* InGa2AlP4 (space group I-4): HSE06 computed energy band gap 2.34 eV